Crystal  Space group  Case  Method  Remark  Result
Pb7S5Se2  C2/m  -  PET-MAD-S 1.6 (machine-learned potential)  -  E_f -0.7 eV atom⁻¹
Sr2InTcO6  P21/c  -  HSE06  -  calculated lowest direct bandgap 1.52 eV
MgGa2GeP4 (1 1 0) surface  I-42m  -  r2SCAN  -  surface energy σ 0.9 J/m²
Cs3AgCa2Cl9  P-3m1  -  r2SCAN+rVV10  -  total magnetic moment per atom 0.1 μB per atom
P213 FeSi(100) on a Pm-3m Mg3NF3(100) substrate  -  -  r2SCAN+rVV10 with HSE06 band edges  -  VBO (film relative to the substrate) 2.48 eV; CBO (film relative to the substrate) -1.55 eV
Ta2AlC (20-21) surface  P63/mmc  -  LDA  -  surface energy σ 2.7 J/m²
ThRu2Si2  I4/mmm  -  r2SCAN  -  maximum phonon wavenumber 394 1/cm; DOS-weighted average phonon frequency ω_av 228 1/cm; Debye temperature from the mean phonon frequency 437 K; widest gap in the phonon density of states 90 1/cm; vibrational energy at 0 K 42.3 meV atom⁻¹; c_v at 298 K 0.226 kJ/(kg K)
CmP3O9  C2221  -  r2SCAN  -  calculated band gap with SOC 3.86 eV
amorphous silicon aluminum zirconium oxide (Si0.58Al0.3Zr0.12O1.85)  -  -  r2SCAN+rVV10  a learned potential made the glass; this method failed its lab check; its conductivities tend to be low  κ_AF(100 K) 0.400 W m-1 K-1; κ_AF(150 K) 0.556 W m-1 K-1; κ_AF(200 K) 0.667 W m-1 K-1; κ_AF(250 K) 0.747 W m-1 K-1; κ_AF(400 K) 0.892 W m-1 K-1; κ_AF(500 K) 0.944 W m-1 K-1
ZrTa3Fe8  R3m  -  r2SCAN  -  calculated energy gap 0.0 eV
TiTaS4  C2/m  -  r2SCAN+rVV10  -  Ti 3d electron count per atom (filled states) 2.7; occupied Ti 3d band center relative to the Fermi level -3.55 eV; Ta 5d electron count per atom (filled states) 3.7; S 3p electron count per atom (filled states) 4.5; occupied S 3p band center relative to the Fermi level -3.75 eV
K2NiP2  Cmcm  -  r2SCAN  -  distance to the convex hull 0.0 meV atom⁻¹; atomization energy per atom 3.21 eV atom⁻¹; theoretical density 2.71 g cm⁻³
La3SiTe2  Fddd  -  HSE06  -  calculated band gap with SOC 0.00 eV
YRh2NiB  P4/mmm  -  r2SCAN-L  -  N(E) within ~0.2 eV of E_F 0.069 states/eV per atom
CaYBiSe4  P2/m  -  r2SCAN+SOC  -  intrinsic carrier concentration at 600 K 3.5e+14 cm^-3; intrinsic carrier concentration at 900 K 4.9e+16 cm^-3
AlB2  P6/mmm  -  PET-OMAD-S (machine-learned potential)  -  elastic constant C44 26.81 GPa; polycrystalline Poisson's ratio ν (Hill average) 0.262
MgCdHgS3  Cm  substitutional In on the Hg site (InHg) (site 2 of 2), 1-in-4 replacement  HSE06  -  calculated widest band gap in the vicinity of the Fermi level 1.864 eV; calculated occupied-unoccupied gap 0.000 eV
Ti2AlC  R-3m  -  r2SCAN  -  imaginary dielectric function ε_2 (interband only) at 0.5 eV 33; imaginary dielectric function ε_2 (interband only) at 0.75 eV 35; imaginary dielectric function ε_2 (interband only) at 1 eV 27; imaginary dielectric function ε_2 (interband only) at 1.25 eV 19; imaginary dielectric function ε_2 (interband only) at 1.5 eV 19; imaginary dielectric function ε_2 (interband only) at 2 eV 21
SrPd4As2 (2 0 1) surface  P42/mnm  -  r2SCAN  -  surface energy σ 1.0 J/m²
tetragonal BaNi2As2  I4/mmm  -  r2SCAN  -  resistivity × MFP, worst axis 30.0 ×10⁻¹⁶ Ω m²
Ag2TiSTe2  Cmc21  -  r2SCAN  doubtful: a reported test of magnetic order or of stability may not show what is said of it  calculated energy gap 0.3 eV
In5AlAs6  P-4m2  -  TPSSh  -  calculated smallest direct gap 0.621 eV
Ca2InBi4  I4/mmm  -  r2SCAN+rVV10  -  N(E_F) 0.39 per eV per atom
SrAg(SeO3)2  C2/c  -  r2SCAN  -  modulus of rigidity 17.9 GPa; E-modulus 47.7 GPa; negative ratio of transverse to axial strain 0.33; theoretical density 4.55 g cm⁻³; inverse volume compressibility 41.6 GPa; universal anisotropy index (5G_V/G_R + K_V/K_R − 6) 2.0
RbGeH3  R3m  -  r2SCAN  -  volume per atom 18 A^3/atom
LaAu6  C2/c  -  BEEF-vdW  -  N(E) within ~0.4 eV of E_F 0.383 states/eV per atom
BaAu12Ga6  R-3m  -  r2SCAN  -  ε_1 at 633 nm -17; imaginary relative permittivity (2nk) at 633 nm 16
Tb2Sn2O7  Fd-3m  -  r2SCAN  without LO-TO splitting  top zone-centre optical mode 744 1/cm
Rb4MnBr6  R-3c  -  r2SCAN+U+rVV10  -  Rb 4p electron count per atom (filled states) 6.0; centroid of the occupied Rb 4p PDOS (E_VBM = 0) -9.47 eV; Mn 3d electron count per atom (filled states) 5.2; centroid of the occupied Mn 3d PDOS (E_VBM = 0) -3.02 eV; Br 4p electron count per atom (filled states) 5.7; centroid of the occupied Br 4p PDOS (E_VBM = 0) -1.36 eV
Sb8Se3S9  P-1  -  r2SCAN+rVV10  -  E_f -0.3 eV atom⁻¹
Sc4SbAsSe2  P2/m  -  r2SCAN  -  mean net atomic charge of Sc from Bader analysis 1.62 e; mean net atomic charge of Sb from Bader analysis -1.63 e; mean net atomic charge of As from Bader analysis -1.84 e; mean net atomic charge of Se from Bader analysis -1.49 e
La2ZnSnSe5  Cmc21  -  r2SCAN+rVV10 shifted to the HSE06 gap  -  n_a(589 nm) 3.74; refractive index at 589 nm for light polarized along b 3.82; refractive index along the c axis at 589 nm 3.78